First-principles data

| formula | space group | functional | result |
|---|---|---|---|
| AsSc3SeTe5 | Cm | DFT (LDA) | volume of the conventional unit cell 481.8 Å³; number of atoms in the cell 20 |
| GaSc3O | Pmmm | MS2 | volume of the conventional unit cell 84.28 Å³; number of formula units Z 1 |
| chalcopyrite beryllium silicon nitride | I-42d | DFT-r2SCAN | volume of the conventional unit cell 133.1 Å³; number of formula units Z 4 |
| Zr2HfGeO8 | Cmmm | DFT-r2SCAN | volume of the conventional unit cell 284.7 Å³; number of formula units Z 2 |
| ReAuPb2O6 | P-1 | DFT-r2SCAN | volume of the conventional unit cell (20 atoms) 375.0 Å³ |
| FePt3Zn2 | P4/mmm | DFT-r2SCAN | volume of the conventional unit cell 85.16 Å³; number of formula units Z 1 |
| Hf2ScN3 | P-3m1 | HSE03 | volume of the conventional unit cell (Z = 1) 68.80 Å³ |
| InCuPd2 | P4/mmm | DFT-PBEsol | volume of the conventional unit cell (4 atoms) 59.80 Å³ |
| chromium tetraphosphide | C2/c | revPBE+D3 | volume of the conventional unit cell (20 atoms) 280.8 Å³ |
| C15 Zn2Hf | - | rVV10 | volume of the conventional unit cell (24 atoms) 400.6 Å³ |
| TiBaLi2O4 | I-42m | PBEsol+D3(BJ) | volume of the conventional unit cell 201.5 Å³; number of atoms in the cell 16 |
| AlFeRuTa | F-43m | HISS | volume of the conventional unit cell 215.5 Å³; number of formula units Z 4 |
| manganese silicon nitride | Pna2_1 | DFT-r2SCAN | volume of the conventional unit cell 171.2 Å³; number of atoms in the cell 16 |
| Al6Ru2W | Fmmm | PET-OMat-S (machine-learned potential) | volume of the conventional unit cell 524.5 Å³; number of formula units Z 4; volume per atom 14.57 Å³ |
| MgSb4Se7 | P-3m1 | DFT-r2SCAN | volume of the conventional unit cell (12 atoms) 325.2 Å³; volume per atom 27.10 Å³ |
| barium sulfate | Pnma | PBE0 | volume of the conventional unit cell (24 atoms) 352.6 Å³; volume per atom 14.69 Å³ |